DFT-r2SCAN run on In2Sr4N (space group I41/amd, no. 141), (101) surface (remark: on (101), next to In, N and Sr) finished: r2SCAN N2* dissociation barrier = 1.34 eV, r2SCAN activation energy for N2 dissociation from the gas phase = 0.75 eV, adsorption energy ΔE_ads of N2 dissociated into neighboring fragments, calculated with r2SCAN = -0.33 eV, TS energy for N2 bond scission calculated with the r2SCAN meta-GGA = 0.747 eV